Simulation summary

With DFT-r2SCAN, we obtain for Ti4C (R-3m) a crystal density of 4.52 g/cm^3, a decomposition energy (negative if stable) of 36 meV atom⁻¹, a cohesive energy of 5.69 eV per atom and a D(EF) of 0.70 per eV per atom.
With DFT-PBE, we obtain for a (100)-oriented surface of rutile vanadium dioxide (P4_2/mnm, No. 136) (6.9 Å film) a total magnetic moment per atom of 0.3 μB/atom.
With DFT-HSE06, we obtain for cesium gallium hydride (CsGaH4) (Imm2, No. 44) a calculated minimum direct band gap of 6.02 eV.
With DFT-r2SCAN, we obtain for a sheet of V2MoO8 a formation energy per atom of -2.3 eV per atom.